Q: What does r2SCAN + SOC give for monoclinic C₁₂H₁₅NO₅ (#4)?
A: The valence-band spin splitting Δv is 0.00 meV and the conduction-electron spin splitting is 0.00 meV.

Q: What does r2SCAN + SOC give for rhombohedral Rb₄LaAc₃S₈ (#166)?
A: The valence-band spin splitting Δv is 0.00 meV, the spin-splitting coefficient αVB is 0.00 eV Å, the conduction-electron spin splitting is 0.00 meV and the k-linear conduction-band spin-splitting coefficient is 0.00 eV Å.

Q: What does r2SCAN + SOC give for monoclinic Ge₃SeS₂ (#11)?
A: The valence-band spin splitting Δv is 0.00 meV, the spin-splitting coefficient αVB is 0.00 eV Å, the conduction-electron spin splitting is 0.00 meV and the k-linear conduction-band spin-splitting coefficient is 0.00 eV Å.

Task: estimate the r2SCAN + SOC result for monoclinic Ac₂WN₄ (#12).
Answer: valence-band spin splitting Δv 0.00 meV, spin-splitting coefficient αVB 0.00 eV Å, conduction-electron spin splitting 0.00 meV and k-linear conduction-band spin-splitting coefficient 0.00 eV Å

Q: What does r2SCAN + SOC give for tetragonal Tl₂HfI₅Cl (#107)?
A: The valence-band spin splitting Δv is 0.00 meV, the spin-splitting coefficient αVB is 0.08 eV Å and the conduction-electron spin splitting is 0.00 meV.

Q: What does r2SCAN + SOC give for LiLaW2O8 (P-1)?
A: The valence-band spin splitting Δv is 0.00 meV, the spin-splitting coefficient αVB is 0.00 eV Å, the conduction-electron spin splitting is 0.00 meV and the k-linear conduction-band spin-splitting coefficient is 0.00 eV Å.

Task: estimate the r2SCAN + SOC result for monoclinic C₁₀H₂₂O₄ (#14).
Answer: valence-band spin splitting Δv 0.00 meV, spin-splitting coefficient αVB 0.00 eV Å, conduction-electron spin splitting 0.00 meV and k-linear conduction-band spin-splitting coefficient 0.00 eV Å

Q: What does r2SCAN + SOC give for monoclinic BaHfS₃ (barium hafnium sulfide) (#12)?
A: The valence-band spin splitting Δv is 0.00 meV, the spin-splitting coefficient αVB is 0.00 eV Å, the conduction-electron spin splitting is 0.00 meV and the k-linear conduction-band spin-splitting coefficient is 0.00 eV Å.

Task: estimate the r2SCAN + SOC result for triclinic C₂₄H₂₄B₂O₆ (#2).
Answer: valence-band spin splitting Δv 0.00 meV, spin-splitting coefficient αVB 0.00 eV Å, conduction-electron spin splitting 0.00 meV and k-linear conduction-band spin-splitting coefficient 0.00 eV Å

Task: estimate the r2SCAN + SOC result for monoclinic CsLiHgBr₄ (#11).
Answer: valence-band spin splitting Δv 0.00 meV, spin-splitting coefficient αVB 0.00 eV Å, conduction-electron spin splitting 0.00 meV and k-linear conduction-band spin-splitting coefficient 0.00 eV Å

Task: estimate the r2SCAN + SOC result for monoclinic KTlSO₄ (#11).
Answer: valence-band spin splitting Δv 0.00 meV, spin-splitting coefficient αVB 0.00 eV Å, conduction-electron spin splitting 0.00 meV and k-linear conduction-band spin-splitting coefficient 0.00 eV Å

Task: estimate the r2SCAN + SOC result for Ba9As4S15 (R3m).
Answer: valence-band spin splitting Δv 0.00 meV and conduction-electron spin splitting 1 meV

Task: estimate the r2SCAN + SOC result for orthorhombic CuGaO₂ (copper gallium oxide) (#33).
Answer: valence-band spin splitting Δv 2 meV, conduction-electron spin splitting 3 meV and k-linear conduction-band spin-splitting coefficient 0.14 eV Å

Task: estimate the r2SCAN + SOC result for CaMgP2Se6 (R3).
Answer: valence-band spin splitting Δv 36 meV and conduction-electron spin splitting 20 meV

Q: What does r2SCAN + SOC give for tetragonal Sr₃In₂O₅Br₂ (#139)?
A: The valence-band spin splitting Δv is 0.00 meV, the spin-splitting coefficient αVB is 0.00 eV Å, the conduction-electron spin splitting is 0.00 meV and the k-linear conduction-band spin-splitting coefficient is 0.00 eV Å.

Task: estimate the r2SCAN + SOC result for C15H13FN2S (P-1).
Answer: valence-band spin splitting Δv 0.00 meV, spin-splitting coefficient αVB 0.00 eV Å, conduction-electron spin splitting 0.00 meV and k-linear conduction-band spin-splitting coefficient 0.00 eV Å

Q: What does r2SCAN + SOC give for rhombohedral FrTlBr₂ (#166)?
A: The valence-band spin splitting Δv is 0.00 meV, the spin-splitting coefficient αVB is 0.00 eV Å, the conduction-electron spin splitting is 0.00 meV and the k-linear conduction-band spin-splitting coefficient is 0.00 eV Å.

Task: estimate the r2SCAN + SOC result for trigonal RaSr₂Po₃ (#164).
Answer: valence-band spin splitting Δv 0.00 meV, spin-splitting coefficient αVB 0.00 eV Å, conduction-electron spin splitting 0.00 meV and k-linear conduction-band spin-splitting coefficient 0.00 eV Å

Task: estimate the r2SCAN + SOC result for tetragonal Rb₂SnI₂Br₂ (#139).
Answer: valence-band spin splitting Δv 0.00 meV, spin-splitting coefficient αVB 0.00 eV Å, conduction-electron spin splitting 0.00 meV and k-linear conduction-band spin-splitting coefficient 0.00 eV Å

Task: estimate the r2SCAN + SOC result for rhombohedral K₂InAsCl₆ (#146).
Answer: valence-band spin splitting Δv 0.00 meV, conduction-band split-off energy 0.28 eV, conduction-electron spin splitting 0.00 meV and k-linear conduction-band spin-splitting coefficient 0.21 eV Å